Calculated properties

Compound; Space group; Case; Functional; Remark; D(E) averaged from about 0.2 eV below to about 0.2 eV above EF [states/eV per atom]
Sr2PdIn2; C2/m; (001) facet, 11.0 Å thin film; r2SCAN+SOC; doubtful; 0.690
Ti3Zr3VBi2; P-62m; on the lattice of Hf3Zr3VBi2; HSE06; -; 0.835
RuGa2Al6; P-62m; -; optB86b-vdW; -; 0.284
molybdenum monoboride (MoB); I41/amd; -; PBEsol; -; 0.333